Calculated properties

| formula | space group | case | theory | remark | result |
|---|---|---|---|---|---|
| SrOCl | C2/m | - | rVV10 | - | wavenumber of the lowest-lying optical phonon at the Brillouin zone centre (negative if imaginary) 92.82 cm^-1 |
| PbGe₈Si₃ | P3m1 | - | vdW-DF2 | - | wavenumber of the lowest-lying optical phonon at the Brillouin zone centre (negative if imaginary) 30.30 cm^-1 |
| NbMoN₂ | Pmc2₁ | - | PBEsol | - | wavenumber of the lowest-lying optical phonon at the Brillouin zone centre (negative if imaginary) 163.4 cm^-1; electron-phonon coupling strength λ 0.520; mean free path l_e of conduction electrons at room temperature 5.570 nm |
| chalcopyrite zinc tin arsenide | - | +1% biaxial strain parallel to (001), zero out-of-plane strain | PET-MAD-S 1.6 (machine-learned potential) | - | wavenumber of the lowest-lying optical phonon at the Brillouin zone centre (negative if imaginary) 73.08 cm^-1 |
| MgZrCu | P4/nmm | - | EAM (force field) | doubtful: it relaxed to a cell whose proportions differ from the given one's by over 8% | wavenumber of the lowest-lying optical phonon at the Brillouin zone centre (negative if imaginary) 95.45 cm^-1 |
| Sc₆InGaN₈ | R3m | - | PBEsol | - | wavenumber of the lowest-lying optical phonon at the Brillouin zone centre (negative if imaginary) 67.37 cm^-1 |
| TiV₂O₄ | Imma | - | PBEsol | - | wavenumber of the lowest-lying optical phonon at the Brillouin zone centre (negative if imaginary) -44.26 cm^-1 |
| CrNi | P4/mmm | - | r2SCAN | - | wavenumber of the lowest-lying optical phonon at the Brillouin zone centre (negative if imaginary) 201.0 cm^-1 |
| Mg₂Sc₂O₅ | P6₃/mmc | - | PBEsol | - | wavenumber of the lowest-lying optical phonon at the Brillouin zone centre (negative if imaginary) 52.57 cm^-1; mean electronic dielectric constant ε_∞ 3.836; orientationally averaged refractive index in the long-wavelength limit 1.959; Δn (n_e − n_o) -0.099 |
| ScAgPtZn | F-43m | - | HSE06 | - | wavenumber of the lowest-lying optical phonon at the Brillouin zone centre (negative if imaginary) 81.61 cm^-1 |
| SrAuZnSi₂ | I-4m2 | - | HSE06 | - | wavenumber of the lowest-lying optical phonon at the Brillouin zone centre (negative if imaginary) 64.99 cm^-1 |
| Li₂GaAlO₄ | I-4 | - | HSE06 | - | wavenumber of the lowest-lying optical phonon at the Brillouin zone centre (negative if imaginary) 260.9 cm^-1 |